Calculated properties

crystal & space group & system & method & remark & result \\
\hline
CaZnF4(001) (I41/a) on top of SrZnF4(001) (I41/a) & - & - & r²SCAN+rVV10 with HSE06 band edges & - & barrier height for holes going from the film to the substrate 0.0302 eV; barrier height for electrons going from the substrate to the film 0.197 eV \\
orpiment (As2S3) & P21/c & electron trapped by its own lattice distortion & r²SCAN+rVV10 & no self-trapped carrier was found & stabilisation energy of the self-trapped state 0.00 eV \\
BaZnTe2O7 & Ama2 & -3% (001) biaxial strain & r2SCAN meta-GGA & without LO-TO splitting & top zone-centre optical mode 819 cm⁻¹ \\
In2Te5 & I4/m & - & HSE06 hybrid DFT & - & computed band-gap energy 1.69 eV \\
FeRh6Ga5 & Cmmm & - & r2SCAN meta-GGA & - & elastic stiffness C44 93.9 GPa; elastic stiffness C55 97.9 GPa; elastic stiffness C66 69.7 GPa \\
BC8 Si & - & uniaxial strain ε = +2.4% along [001] & PET-MAD-S 1.6 (machine-learned potential) & - & elastic strain energy 4.995 meV per atom; σ (uniaxial, tension positive) 3.657 GPa \\
half-Heusler TiNiPb & F-43m & - & r²SCAN shifted to the HSE06 gap & - & absorption coefficient at 589 nm from direct transitions 68 per μm; ideal solar conversion efficiency of a 0.5 micron thick PV cell without phonon-assisted absorption 4.6 % \\
W3Mo5 & Pmm2 & - & r2SCAN meta-GGA & - & spectral reflectance R(λ) at 450 nm 59 %; spectral reflectance R(λ) at 550 nm 58 %; spectral reflectance R(λ) at 633 nm 58 %; spectral reflectance R(λ) at 650 nm 58 % \\
Al4GaP3As2 & Cm & - & DFT (PBEsol) & - & enthalpy of formation -0.49 eV per atom \\
Ga3VO6 & Pbca & - & r²SCAN+U & - & magnetization M 0.00 μ_B/atom \\
KCeP4O12 & P21/c & - & r²SCAN+U & - & onset of opposite-spin states below the top of the valence band 2.80 eV; energy separation between the spin-up and spin-down conduction band minima 0.89 eV \\
Zr5Co2Ga & I4/mcm & - & r2SCAN meta-GGA & - & Ga quadrupolar coupling constant CQ (absolute value) 22.2 MHz; highest zero-field quadrupole resonance frequency of the Ga nuclei 11.1 MHz \\
Sr8InBi5 & I-4 & - & HSE06 hybrid DFT & - & max. abs. magnetic moment per In atom (within atomic spheres) 0.60 μB \\
Na3CrV3S8 & R3m & - & r2SCAN meta-GGA & - & magnetization M 0.53 μ_B/atom \\
BaLa2NiO5 & Immm & - & r²SCAN+U & - & B/G 2.26; speed of longitudinal sound waves 5.41 km s⁻¹; shear wave velocity 2.85 km s⁻¹; mean acoustic wave velocity 3.19 km s⁻¹; Debye temperature θD 381 K; amorphous limit of the lattice thermal conductivity 1.0 W/m-K \\
C24H20N4 & I-42m & - & r²SCAN+rVV10 shifted to the HSE06 gap & - & no(589 nm) 1.74; refractive index at 589 nm for light polarized along c 2.14 \\